r2SCAN gives Sc6VBi2 (P-62m) an E$_{hull}$ of 14 meV/atom, a cohesion energy of 4.14 eV atom⁻¹, a N(E$_{F}$) of 0.60 per eV per atom, a band value of the electronic specific heat coefficient of 12.69 mJ/(mol K²), a ρ of 5.71 g/cm^3 and a formation energy with SOC of -0.406 eV atom⁻¹. r2SCAN gives UAuSn (P63/mmc) an E$_{hull}$ of 0.0 meV/atom, a cohesion energy of 4.47 eV atom⁻¹, a N(E$_{F}$) of 0.34 per eV per atom, a band value of the electronic specific heat coefficient of 2.43 mJ/(mol K²), a ρ of 12.46 g/cm^3 and a formation energy with SOC of -0.409 eV atom⁻¹. r2SCAN+U gives the strontium cerium titanium oxide SrCeTi$_{2}$O$_{6}$ (I$\bar{4}$2m, no. 121) an E$_{hull}$ of 19 meV/atom, a N(E$_{F}$) of 0.22 per eV per atom, a band value of the electronic specific heat coefficient of 5.1 mJ/(mol K²) and a ρ of 5.78 g/cm^3. r2SCAN predicts that ZrPdZn$_{2}$ intermetallic (Pmmn, no. 59) has an E$_{hull}$ of 40 meV/atom, a cohesion energy of 3.66 eV atom⁻¹, a N(E$_{F}$) of 0.27 per eV per atom, a band value of the electronic specific heat coefficient of 2.56 mJ/(mol K²) and a ρ of 8.57 g/cm^3. r2SCAN gives the vanadium telluride V$_{2}$Te$_{3}$ (R$\bar{3}$c, no. 167) an E$_{hull}$ of 27 meV/atom, a cohesion energy of 3.78 eV atom⁻¹, a N(E$_{F}$) of 0.74 per eV per atom, a band value of the electronic specific heat coefficient of 8.80 mJ/(mol K²), a ρ of 6.39 g/cm^3 and a formation energy with SOC of -0.549 eV atom⁻¹. r2SCAN gives LaScZn$_{17}$ intermetallic (R3m, no. 160) an E$_{hull}$ of 20 meV/atom, a cohesion energy of 1.98 eV atom⁻¹, a N(E$_{F}$) of 0.22 per eV per atom, a band value of the electronic specific heat coefficient of 9.9 mJ/(mol K²) and a ρ of 7.26 g/cm^3. r2SCAN gives Pd$_{4}$Pt$_{3}$Sn intermetallic (C2/m, no. 12) an E$_{hull}$ of 31 meV/atom, a cohesion energy of 4.83 eV atom⁻¹, a N(E$_{F}$) of 0.83 per eV per atom, a band value of the electronic specific heat coefficient of 15.60 mJ/(mol K²), a ρ of 15.07 g/cm^3 and a formation energy with SOC of -0.233 eV atom⁻¹. r2SCAN predicts that the zirconium zinc silicide ZrZnSi (P$\bar{6}$m2, no. 187) has an E$_{hull}$ of 63 meV/atom, a cohesion energy of 4.53 eV atom⁻¹, a N(E$_{F}$) of 0.13 per eV per atom, a band value of the electronic specific heat coefficient of 0.90 mJ/(mol K²) and a ρ of 6.16 g/cm^3. r2SCAN gives DyAgSn intermetallic (P6$_{3}$mc, no. 186) (remark: 4f levels left out) an E$_{hull}$ of 0.0 meV/atom, a N(E$_{F}$) of 0.12 per eV per atom, a band value of the electronic specific heat coefficient of 0.87 mJ/(mol K²), a ρ of 9.13 g/cm^3 and a formation energy with SOC of -0.665 eV atom⁻¹. r2SCAN+U predicts that quadruple perovskite DyCu₃Mn₄O₁₂ has an E$_{hull}$ of 9 meV/atom, a N(E$_{F}$) of 0.17 per eV per atom, a band value of the electronic specific heat coefficient of 8.0 mJ/(mol K²), a ρ of 6.66 g/cm^3 and a net magnetic moment excluding 4f moments of 10.00 μB per formula unit. r2SCAN gives V$_{7}$Co intermetallic (I4/mmm, no. 139) an E$_{hull}$ of 12 meV/atom, a cohesion energy of 4.75 eV atom⁻¹, a N(E$_{F}$) of 0.91 per eV per atom, a band value of the electronic specific heat coefficient of 17.28 mJ/(mol K²) and a ρ of 6.76 g/cm^3. r2SCAN gives Ba$_{3}$In$_{4}$Sn$_{4}$ intermetallic (Immm, no. 71) an E$_{hull}$ of 70 meV/atom, a cohesion energy of 3.16 eV atom⁻¹, a N(E$_{F}$) of 0.34 per eV per atom, a band value of the electronic specific heat coefficient of 8.9 mJ/(mol K²), a ρ of 6.18 g/cm^3 and a formation energy with SOC of -0.544 eV atom⁻¹.